DFT results

At the PBE level, orthorhombic TiNb2Co9 in Cmmm shows a cell volume V (24 atoms) of 284.7 Å³ and a volume per atom of 11.86 Å³.
At the AM05 level, Ca5Ga in P4/mmm shows a unit cell volume (Z = 1) of 210.9 Å³.
According to r2SCANh, rhombohedral ordered Ba0.5Ca0.5CdSnP2 in R3m has a cell volume (hexagonal axes, 30 atoms) of 753.6 Å³.
According to SevenNet-0 (machine-learned potential), orthorhombic Mn2VCo6Ge3 in Immm has a unit cell volume (24 atoms) of 285.1 Å³.
At the PET-OMat-S (machine-learned potential) level, rhombohedral RbLiTlSb in R3m shows a cell volume V (hexagonal axes) of 427.9 Å³ and a number of atoms in the cell of 12.
At the PBEsol level, hexagonal PdIn in P63/mmc shows a volume of the unit cell of 79.36 Å³ and a number of formula units Z of 2.
According to r2SCAN, tetragonal MgVRh4Ga2 in P4/mmm has a volume of the conventional unit cell (8 atoms) of 110.2 Å³ and a volume per atom of 13.77 Å³.
At the vdW-DF-cx level, GeBi2As2I2 in R-3m shows a cell volume V (hexagonal axes, Z = 3) of 635.0 Å³.
According to HSE06, Ag2ZnSiTe4 in I-42m has a unit-cell volume of 482.5 Å³ and a number of atoms in the cell of 16.
According to r2SCAN, orthorhombic MgAu5Zn2 in Fmm2 has a unit-cell volume of 530.9 Å³ and a number of formula units Z of 4.
At the r2SCAN level, tetragonal scandium thiophosphate in I-4 shows a unit cell volume of 291.0 Å³ and a number of atoms in the cell of 12.
At the HSE06+D3 level, trigonal cesium platinide in P-3m1 shows a unit-cell volume (3 atoms) of 120.9 Å³.
According to r2SCAN, rhombohedral Y2Co3Ge in R-3m has a unit cell volume (hexagonal axes, Z = 3) of 298.4 Å³ and a volume per atom of 16.58 Å³.
At the r2SCAN level, monoclinic NdCuSe2 in P21/c shows a unit cell volume (Z = 4) of 359.8 Å³.
At the MEAM (force field) level, B2 PdCu shows a volume of the unit cell of 25.41 Å³ and a number of formula units Z of 1.
According to r2SCAN, monoclinic Hf4Zr3N in C2 has a cell volume V of 3226 Å³ and a number of formula units Z of 20.
According to rVV10, Nb3VS8 in P-6m2 has a unit cell volume of 232.2 Å³, a number of atoms in the cell of 12 and a volume per atom of 19.35 Å³.
According to PBE, θ-tantalum mononitride in P-6m2 has a volume of the conventional unit cell (2 atoms) of 21.89 Å³.
According to PBE, hexagonal Hf3Si3N8 in P-6 has a volume of the conventional unit cell (14 atoms) of 191.6 Å³ and a volume per atom of 13.69 Å³.
At the HSE06+D3 level, orthorhombic InSbTe3 in Pnma shows a unit cell volume (Z = 4) of 619.6 Å³.
According to PBE, tetragonal MnCoPtNi in P4/mmm has a cell volume of 100.8 Å³ and a number of atoms in the cell of 8.
At the r2SCAN+D3(BJ) level, trigonal ReMoS3Te in P3m1 shows a cell volume V of 114.8 Å³ and a number of atoms in the cell of 6.
At the PET-OMAD-S (machine-learned potential) level, CaRhZn in Imma shows a conventional cell volume of 210.1 Å³ and a number of formula units Z of 4.
At the r2SCAN-L level, half-Heusler AuCaBi shows a volume of the conventional unit cell of 334.2 Å³ and a number of atoms in the cell of 12.
According to PBE, rhombohedral Li2SbNbO6 in R-3 has a conventional cell volume (hexagonal axes) of 323.8 Å³, a number of formula units Z of 3 and a volume per atom of 10.79 Å³.
At the PET-OMat-S (machine-learned potential) level, tetragonal ZrCuSi2 in P4/nmm shows a unit cell volume of 124.4 Å³ and a number of atoms in the cell of 8.
At the r2SCAN+U level, rhombohedral ScMoO3 in R3c shows a unit cell volume (hexagonal axes, Z = 6) of 357.0 Å³.
At the r2SCAN+SOC level, Heusler NbRu2Ga in Fm-3m shows a conventional cell volume (16 atoms) of 233.4 Å³.
At the r2SCAN level, monoclinic Ta2NbRu6Pt3 in C2/m shows a cell volume (Z = 2) of 354.1 Å³ and a volume per atom of 14.75 Å³.
At the r2SCAN+rVV10 level, orthorhombic CsCuNpTe3 in Cmcm shows a volume of the conventional unit cell of 828.5 Å³ and a number of atoms in the cell of 24.
According to r2SCAN+rVV10, NaHgIn3Sb4 in P-43m has a conventional cell volume of 291.1 Å³, a number of atoms in the cell of 9 and a volume per atom of 32.34 Å³.
According to r2SCAN, cubic V6PdSb in Pm-3 has a cell volume of 117.9 Å³ and a number of formula units Z of 1.